hexagonal molybdenum phosphide / PBEsol / electronic density of states near the Fermi level (within about 0.2 eV): 0.388 states/eV per atom / average v_F: 6.271 10⁵ m/s / Hill-averaged shear modulus G_H: 145.6 GPa / Young's modulus (Voigt–Reuss–Hill average): 362.9 GPa / c11: 365.9 GPa / c12: 131.2 GPa
Fe₄Ni₃ intermetallic (P1̄) / r2SCAN / a-axis length: 5.011 Å / unit-cell edge length b: 5.677 Å / lattice parameter c: 6.173 Å
chromium boride Cr₃B₄ (Immm) / r2SCAN / phonon contribution to the Helmholtz free energy (T = 50 K): 89 meV atom⁻¹ / phonon contribution to the Helmholtz free energy (T = 100 K): 88 meV atom⁻¹ / phonon contribution to the Helmholtz free energy (T = 200 K): 84 meV atom⁻¹ / phonon contribution to the Helmholtz free energy (T = 298 K): 74 meV atom⁻¹ / phonon contribution to the Helmholtz free energy (T = 600 K): 11 meV atom⁻¹ / phonon contribution to the Helmholtz free energy (T = 1000 K): -125 meV atom⁻¹
nickel oxide Ni₅O₈ (R3̄m) / r²SCAN+U / MFP above which phonons contribute half of κ_L at 300 K from the Boltzmann transport equation with r²SCAN+U: 79.7 nm / Γ_4ph/Γ_total of heat-carrying phonons at 300 K (r2SCAN+U, BTE): 3.0 %
C₁₀H₁₁MnO₃ (P2₁/m) / r²SCAN+rVV10 / effective mass of holes at 10° to the c-axis: 8.7 m_e / hole effective mass along the b axis: 21 m_e / m_h* (10° from a*): 23 m_e
potassium lithium zinc sulfide KLiZnS₂ (I4̄m2) / r2SCAN / bulk modulus divided by modulus of rigidity: 1.80 / longitudinal acoustic velocity: 4.55 km s⁻¹ / shear wave velocity: 2.57 km s⁻¹ / average acoustic velocity: 2.86 km s⁻¹ / T_Debye: 311 K / minimum phonon thermal conductivity: 0.72 W m-1 K-1
MgVO2 (C2/m), +2% uniaxial strain along [100] / mBJ / largest local spin magnetic moment μ_spin: 2.616 μB
B12SiC (R3m) / rSCAN (remark: doubtful: it includes the strain energy of another functional's geometry) / enthalpy of formation: -0.01 eV atom⁻¹
C₁₈H₂₀N₄O₄ (P1) / r²SCAN+rVV10 shifted to the HSE06 gap / index of refraction at 9° to the b-axis for a wavelength of 589 nm: 1.65 / 589 nm index of refraction with vibration direction approximately normal to (100): 1.84 / n (λ = 589 nm, E at 11° to c): 2.32
Cu₃Al intermetallic (C2/m), (001) slab / r2SCAN / surface energy per unit area: 1.64 J m⁻²
InScSeS (R3m) / r2SCAN / highest linear electro-optical (Pockels) coefficient: 22.6 pm/V / (n³r)_max: 764 pm/V / largest n³r divided by the dielectric constant along the field: 15.5 pm/V
Ba3In2(PO4)4 (P21/c) / r²SCAN with spin–orbit coupling / valence-band spin splitting Δ_v: 0.00 meV / valence-band spin-splitting coefficient α: 0.00 eV Å / SOC-induced conduction-band spin splitting: 0.00 meV / spin-splitting coefficient α for conduction electrons: 0.00 eV Å
Fe₃Pd₆Cu₂ intermetallic (C2/m) / r2SCAN / mean Fe Bader volume: 11.1 Å^3 / mean Pd Bader volume: 15.8 Å^3 / mean Cu Bader volume: 11.5 Å^3
Ni₄CuZn intermetallic (Cmmm) / r2SCAN / magnitude of e²qQ/h at the Zn site: 2.51 MHz / highest nuclear quadrupole resonance frequency of zinc: 0.743 MHz
hafnium zirconium oxide Hf₂ZrO (Cc) / r²SCAN+D3(BJ) / enthalpy of formation: -1.51 eV atom⁻¹
C₁₂H₃₆Cl₂P₄W (I4̄2m) / r²SCAN+rVV10 / valence-band effective DOS at 300 K: 1e+21 cm⁻³ / splitting between the top valence band and the next same-spin band: 0.00 eV / energy separation between the spin-up and spin-down valence-band maxima: 0.12 eV
Nb₃Fe₈Pt intermetallic (P3m1) / r2SCAN / relative change in magnetic moment per unit volumetric strain, (dM/M)/(dV/V): 1.13 / bulk modulus of elasticity: 170 GPa
TiCu₄ZnAl₂ intermetallic (P4/mmm), Li at the Zn position, sublattice concentration 1/4 / HSE06 / ΔE_sub: -0.50 eV
lead indium telluride Pb₁₅InTe₁₆ (Im3̄m) / revTPSS / volume: 34.1 Å³/atom
Rb2Sr(SeO4)2 (R-3m) / r2SCAN / ab-plane effective electron mass: 0.51 m_e / electron effective mass along c: 0.60 m_e
AgTeSe2 (Pmn21) / r²SCAN+rVV10 (remark: metallic, and in good metals electrons carry most of the heat) / bulk modulus divided by modulus of rigidity: 2.38 / longitudinal acoustic velocity: 2.74 km s⁻¹ / shear wave velocity: 1.42 km s⁻¹ / average acoustic velocity: 1.59 km s⁻¹ / T_Debye: 159 K / minimum phonon thermal conductivity: 0.35 W m-1 K-1
amorphous Zr₀.₃Hf₀.₂₅Si₀.₂₅Mg₀.₂O₁.₈ / r²SCAN+rVV10 (remark: a learned potential made the glass) / mass density ρ_m: 5.329 g cm⁻³ / elastic modulus (E): 117.694 GPa / average number of nearest neighbors per cation: 5.458 / average distance between bonded atoms: 2.009 Å / ΔE_f: -3.373 eV atom⁻¹
Pt5Al (C2/m) / r2SCAN / Pt-5d N(E_F) per eV per Pt atom: 0.89 / Al-3p N(E_F) per eV per Al atom: 0.13
Cr in contact with β-Ga₂O₃(100) / r²SCAN with HSE06 band edges (remark: this method failed its lab check) / electron injection barrier: 0.63 eV / hole injection barrier: 3.56 eV
alpha-silicon nitride, (0001) slab / band alignment in G0W0 (on r²SCAN's bands) / G0W0 ionization potential of the most stable surface: 8.40 eV / electron affinity χ of the lowest-energy surface from G_0W_0: 1.39 eV [measured: Si3N4 (amorphous): surface electron affinity 2.1 eV]
Mo₂GaFeMg₂O₈ (Imm2) / r²SCAN+U / maximum local magnetic moment: 3.77 μB / net magnetization: 0.00 T / energy advantage of parallel spin alignment over the best alternative arrangement: -225 meV per magnetic atom
Te₂Se, nanosheet, bilayer, 180° twist, Te on top of Se / r²SCAN+rVV10 (remark: doubtful) / EA: 5.39 eV
amorphous hafnium magnesium oxynitride (Mg/(Hf+Mg) = 0.16, N/(N+O) = 0.21) / r²SCAN+rVV10 (remark: a learned potential made the glass) / specific heat capacity in the harmonic approximation at 500 K: 0.330 kJ/(kg K) / specific heat capacity in the harmonic approximation at 600 K: 0.341 kJ/(kg K)
MoSi2-type AlAu₂, +1% (001) biaxial strain / HSE12 (remark: without LO-TO splitting) / highest phonon wavenumber at q = 0 (without LO–TO splitting): 184 cm^-1
RbAgPbCl6 (P312) / r²SCAN+rVV10 / enthalpy of formation: -1.18 eV atom⁻¹
beta-copper(I) tetraiodomercurate(II) / r²SCAN+rVV10 (remark: without LO-TO splitting) / highest phonon wavenumber at q = 0 (without LO–TO splitting): 145 cm^-1
lanthanum copper zinc silicide La₃Cu₂Zn₂Si₄ (Immm) / r2SCAN / Re(ε) at 633 nm: 9.7 / imaginary part of the dielectric constant at a wavelength of 633 nm: 19